Computed values

Formula & Symmetry & Functional & Result \\
\hline
KAgSeO$_4$ & P31c & r2SCAN shifted to the HSE06 gap & n(E ⊥ c) at 589 nm 1.70; refractive index n$_c$ at 589 nm 1.71 \\
Cs$_2$GaAlSe$_4$ & C2 & r2SCAN+rVV10 shifted to the HSE06 gap & refractive index n at 589 nm for polarisation normal to (100) 2.11; refractive index along the b axis at 589 nm 2.12; refractive index n$_c$ at 589 nm 2.22 \\